Simulation summary

According to r2SCAN meta-GGA, ZnAs (space group Imm2, #44) has a perceptual lightness L* of 75, a CIELAB a* of -5, a b* value of 13 and a chroma (C*_ab) of 14.
At the r2SCAN, from the Fermi surface level, Ti3NbC4 (space group Pm-3m) shows an average plasma frequency of 5.03 eV.
At the r2SCAN+rVV10 level, YAsS4 (space group P-1) shows a highest phonon frequency ω_max of 466 cm-1, a highest zone-center longitudinal optical phonon frequency of 466 cm-1, a DOS-weighted average phonon frequency ω_av of 220 cm-1, a Debye temperature from the first moment of the phonon density of states of 422 K, a widest gap in the phonon density of states of 69 cm-1 and a vibrational energy at 0 K of 40.9 meV/atom.
At the HSE06 + spin-orbit coupling level, free holes in BiTe₂ (space group C2/m, #12) shows a max. power factor/τ (Seebeck magnitude ≥ 100 μV/K, T = 300 K) of 5.9 ×10¹⁰ W/(m K² s).